Crystal	Space group	Method	Cell volume (hexagonal axes) [Å³]	Number of formula units Z	Volume per atom [Å³]
In4GaSb3As2	R3m, no. 160	PBEsol	923.8	3	30.79